Calculated properties

* RuMo2Se4 (P-1): r2SCAN with HSE06 band edges p-type pinning level above the valence band edge -0.55 eV, n-type Fermi-level limit below the conduction band edge -0.27 eV
* B1 MgS: r2SCAN with HSE06 band edges p-type pinning level above the valence band edge -0.02 eV, n-type Fermi-level limit below the conduction band edge 0.07 eV
* Bi2Mg4O9 (P-3c1): r2SCAN with HSE06 band edges p-type pinning level above the valence band edge 1.41 eV, n-type Fermi-level limit below the conduction band edge -0.61 eV
* Ba2CaTe3 (P-3m1): r2SCAN+rVV10 with HSE06 band edges (remark: only lower bounds) p-type pinning level above the valence band edge -0.44 eV, n-type Fermi-level limit below the conduction band edge -1.39 eV
* C15H10Cl2O (P-1): r2SCAN+rVV10 with HSE06 band edges p-type pinning level above the valence band edge 1.67 eV, n-type Fermi-level limit below the conduction band edge -0.02 eV
* orthorhombic BaZn2As2: r2SCAN with HSE06 band edges p-type pinning level above the valence band edge -0.92 eV, n-type Fermi-level limit below the conduction band edge -0.02 eV
* CsAgO (I4/mmm): r2SCAN+rVV10 with HSE06 band edges (remark: only lower bounds) p-type pinning level above the valence band edge -0.06 eV, n-type Fermi-level limit below the conduction band edge 0.15 eV
* Bi2O3 (P2_1/c): r2SCAN with HSE06 band edges p-type pinning level above the valence band edge 0.88 eV, n-type Fermi-level limit below the conduction band edge 0.98 eV
* Ag4HgGe2S7 (Cc): r2SCAN with HSE06 band edges p-type pinning level above the valence band edge 0.47 eV, n-type Fermi-level limit below the conduction band edge 0.52 eV
* Sr3BiN (Pm-3m): r2SCAN+rVV10 with HSE06 band edges p-type pinning level above the valence band edge 0.03 eV, n-type Fermi-level limit below the conduction band edge -0.93 eV
* CaMg2As2 (P-3m1): r2SCAN with HSE06 band edges p-type pinning level above the valence band edge -0.46 eV, n-type Fermi-level limit below the conduction band edge -0.18 eV
* Cu2In2SeS3 (C2): r2SCAN with HSE06 band edges p-type pinning level above the valence band edge -0.15 eV, n-type Fermi-level limit below the conduction band edge -0.23 eV
* Cu4CdZnSn2S8 (P-42m): r2SCAN with HSE06 band edges p-type pinning level above the valence band edge 0.25 eV, n-type Fermi-level limit below the conduction band edge 0.39 eV
* MgZn7O8 (Cm): r2SCAN with HSE06 band edges p-type pinning level above the valence band edge 0.16 eV, n-type Fermi-level limit below the conduction band edge -1.70 eV
* ZnSnP14 (Pnma): r2SCAN with HSE06 band edges p-type pinning level above the valence band edge 0.22 eV, n-type Fermi-level limit below the conduction band edge 0.43 eV